DFT results

Mn35Sb2O40 (space group P-1), (001) surface, on: cation by r2SCAN+U => adsorption energy of CO on a metal or metalloid ion -0.31 eV